r2SCAN predicts that ZnMn₂SiS₅ (Cmm2, #35) has a cell volume V of 1543 Å³ and a number of atoms in the cell of 72.

PBEsol gives CoZn₈ (P6̄2m, #189) a cell volume V (9 atoms) of 121.7 Å³ and a volume per atom of 13.52 Å³.

r2SCAN gives Sr₇Sn₂Bi₂ (R3̄m, #166) a cell volume V (hexagonal axes, 33 atoms) of 1383 Å³.

PBE gives Ti (P6/mmm) a cell volume V (3 atoms) of 51.61 Å³.